With r2SCAN, we obtain for Y3C2 (P-3m1) a volume of the unit cell of 106.4 Å³ and a number of atoms in the cell of 5.

With r2SCAN, we obtain for K5Ag3F12 (C2/m) a cell volume (Z = 2) of 664.4 Å³.